DFT results

Formula  Symmetry  Functional  Unit cell volume [Å³]  Number of atoms in the cell
Pb₂Nb₂O₇  C2/m, #12  r2SCAN  334.9  22